Simulation summary

r2SCAN run on Ta4Cr3 (P6/mmm) finished: mean interband ε2 from 800 to 2500 nm = 48
optB88-vdW run on rhombohedral Lu2SiSe (R-3m) finished: energy of formation = -1.25 eV/atom
r²SCAN+rVV10 shifted to the HSE06 gap run on monoclinic Mn(SeO4)2 (C2/m) finished: refractive index at 589 nm (along b) = 1.84, refractive index at 589 nm (nearly perpendicular to the ab plane) = 2.22, refractive index at 589 nm (at 8° from a) = 2.25
r2SCAN run on alpha-Ta2C (P-3m1), (01-11) surface (remark: on (01−11), next to Ta) finished: barrier to splitting adsorbed H2O in r2SCAN = 0.18 eV, energy of H2O's fragments side by side in r2SCAN = -2.65 eV, transition-state energy for splitting H2O in r2SCAN = -0.668 eV
r²SCAN+rVV10 run on tetragonal CsK2AgO (P4/mmm) finished: hole mass (in the ab plane) = 20 m_e, hole mass (along c) = 0.40 m_e
r²SCAN+U run on monoclinic Na2CrF4 (P2_1/c) finished: elastic constant (C44) = 29.3 GPa, elastic constant (C55) = 19.3 GPa, elastic constant (C66) = 27.2 GPa, elastic constant (C15) = 9.2 GPa, elastic constant (C25) = 0.8 GPa, elastic constant (C35) = 10.3 GPa
r²SCAN+rVV10 run on rhombohedral MnCrTe3 (R-3) finished: states at Fermi level with spin-orbit coupling = 0.29 per eV per atom
r2SCAN run on trigonal BiGeTe3 (P-31m) finished: electron-phonon coupling λ with 0.05 holes per atom in r2SCAN = 0.136, logarithmic mean energy of the phonons that couple with 0.05 holes per atom in r2SCAN = 6.7 meV, superconducting temperature by anisotropic theory with 0.05 holes per atom in r2SCAN = 0.0 K, superconducting temperature with 0.05 holes per atom in r2SCAN = 0.0 K
r2SCAN run on Sc2C (P-3m1), Ag substituting for Sc, 1 in 18 finished: substitution energy = 1.79 eV
r²SCAN+rVV10 run on amorphous In53Ga18Zn15Sn14 oxide (remark: a learned potential made the glass; this method failed its lab check; its conductivities tend to be low) finished: Allen-Feldman thermal conductivity (100 K) = 0.456 W/(m K), Allen-Feldman thermal conductivity (150 K) = 0.601 W/(m K), Allen-Feldman thermal conductivity (200 K) = 0.700 W/(m K), Allen-Feldman thermal conductivity (250 K) = 0.768 W/(m K), Allen-Feldman thermal conductivity (400 K) = 0.872 W/(m K), Allen-Feldman thermal conductivity (500 K) = 0.903 W/(m K)
r2SCAN run on hexagonal Ti4C2SeS (P-6m2) finished: electrons per atom (filled shells, S 3p) = 4.7, band centre from the Fermi level (filled shells, S 3p) = -5.09 eV
r²SCAN+rVV10 run on tetragonal Ba2OTe (001) on orthorhombic Sc2S3 (001) finished: work of separation = 0.73 J/m², shortest distance across = 3.05 Å, interface dipole = -1.06 eV